compound	symmetry	theory	result
Rb2PbHg2Se4 (rubidium lead mercury selenide)	#12	r2SCAN + SOC	valence spin splitting 0.00 meV; valence spin splitting coefficient α 0.00 eV Å; conduction spin splitting 0.00 meV; conduction spin splitting coefficient α 0.00 eV Å
Rb2ReOCl5	I4mm	r2SCAN + SOC	valence spin splitting 0.00 meV; conduction spin splitting 0.00 meV
TlAg2SbCl6	#148	r2SCAN + SOC	valence spin splitting 0.00 meV; valence spin splitting coefficient α 0.00 eV Å; conduction spin splitting 0.00 meV; conduction spin splitting coefficient α 0.00 eV Å
C6H14N4S2	#2	r2SCAN + SOC	valence spin splitting 0.00 meV; valence spin splitting coefficient α 0.00 eV Å; conduction spin splitting 0.00 meV; conduction spin splitting coefficient α 0.00 eV Å
RbLiAg2Br4	I222	r2SCAN + SOC	valence spin splitting 0.00 meV; conduction spin splitting 0.00 meV
Cs2Rb3InCl6	C2/m	r2SCAN + SOC	valence spin splitting 0.00 meV; valence spin splitting coefficient α 0.00 eV Å; conduction spin splitting 0.00 meV; conduction spin splitting coefficient α 0.00 eV Å
Sr2InF7 (strontium indium fluoride)	#14	r2SCAN + SOC	valence spin splitting 0.00 meV; valence spin splitting coefficient α 0.00 eV Å; conduction spin splitting 0.00 meV; conduction spin splitting coefficient α 0.00 eV Å
NaCaYCl6 (sodium calcium yttrium chloride)	#163	r2SCAN + SOC	valence spin splitting 0.00 meV; valence spin splitting coefficient α 0.00 eV Å; conduction spin splitting 0.00 meV; conduction spin splitting coefficient α 0.00 eV Å
NaCuSe	P4/nmm	r2SCAN + SOC	valence spin splitting 0.00 meV; valence spin splitting coefficient α 0.00 eV Å; conduction spin splitting 0.00 meV; conduction spin splitting coefficient α 0.00 eV Å
Na2MgSiO4	#33	r2SCAN + SOC	valence spin splitting 0.00 meV; conduction spin splitting 0.00 meV
(NF4)(BF4)	Pbcm	r2SCAN + SOC	valence spin splitting 0.00 meV; valence spin splitting coefficient α 0.00 eV Å; conduction spin splitting 0.00 meV; conduction spin splitting coefficient α 0.00 eV Å
WMoS4 (tungsten molybdenum sulfide)	#164	r2SCAN + SOC	valence spin splitting 0.00 meV; valence spin splitting coefficient α 0.00 eV Å; conduction spin splitting 0.00 meV; conduction spin splitting coefficient α 0.00 eV Å
Li2HfTiIr2Ge2	#115	r2SCAN + SOC	valence spin splitting 10 meV; valence spin splitting coefficient α 0.16 eV Å; conduction spin splitting 0.00 meV
CsSrGaF6	P312	r2SCAN + SOC	valence spin splitting 0.00 meV; conduction spin splitting 0.00 meV
SrCa2Sn3Te6 (strontium calcium tin telluride)	#12	r2SCAN + SOC	valence spin splitting 0.00 meV; valence spin splitting coefficient α 0.00 eV Å; conduction spin splitting 0.00 meV; conduction spin splitting coefficient α 0.00 eV Å
Ca(NH3)2Br2	#12	r2SCAN + SOC	valence spin splitting 0.00 meV; valence spin splitting coefficient α 0.00 eV Å; conduction spin splitting 0.00 meV; conduction spin splitting coefficient α 0.00 eV Å